Simulation summary

According to r2SCAN meta-GGA, Ti4PtC2 in Cmcm has a volume of 13 Å³/atom.

According to r²SCAN+rVV10, cubic Ta3In in No. 223 has a volume of 18 Å³/atom.

According to r²SCAN+rVV10, triclinic LaMg2AsS5 in No. 2 has a volume of 21 Å³/atom.

At the r²SCAN+rVV10 level, rhombohedral Cs4Rb4AuTl6In5 in No. 148 shows a volume of 41 Å³/atom.

According to r2SCAN meta-GGA, rhombohedral La2FeNiO6 in No. 148 (remark: doubtful: the run may have ended in a false, metastable or unconverged electronic or spin state) has a volume of 11 Å³/atom.

According to r2SCAN meta-GGA, tetragonal HfTiWAu in No. 129 has a volume of 18 Å³/atom.

At the HISS level, tetragonal Hf5Mn4Fe in No. 123 (remark: doubtful: it relaxed to a cell whose proportions differ from the given one's by over 8%) shows a volume of 18 Å³/atom.

According to r²SCAN+rVV10, tetragonal In2Ga2AlAs5 in No. 119 has a volume of 25 Å³/atom.